Calculated properties

DFT (r2SCAN) predicts that CaMgPdGa2 (Imm2, #44) has an E_above_hull of 81 meV per atom, a cohesion energy of 3.28 eV/atom, an electronic DOS g(EF) of 0.54 per eV per atom, a bare linear specific-heat coefficient γb of 6.40 mJ/(mol K²) and a mass density of 5.10 g/cm3.
DFT (r2SCAN) predicts that GdCu6 (Pnma, #62) has an E_above_hull of 15 meV per atom, a cohesion energy of 4.04 eV/atom, an electronic DOS g(EF) of 0.39 per eV per atom, a bare linear specific-heat coefficient γb of 6.37 mJ/(mol K²) and a mass density of 9.06 g/cm3.
DFT (r2SCAN) gives Mg3Pd4Al (I4/mmm, #139) an E_above_hull of 0.0 meV per atom, a cohesion energy of 3.92 eV/atom, an electronic DOS g(EF) of 0.37 per eV per atom, a bare linear specific-heat coefficient γb of 6.96 mJ/(mol K²) and a mass density of 7.15 g/cm3.
DFT (r2SCAN) predicts that Mg2PtGe (P2_1/m, #11) has an E_above_hull of 57 meV per atom, a cohesion energy of 3.81 eV/atom, an electronic DOS g(EF) of 0.38 per eV per atom, a bare linear specific-heat coefficient γb of 3.64 mJ/(mol K²), a mass density of 7.33 g/cm3 and a formation energy per atom including spin-orbit coupling of -0.547 eV/atom.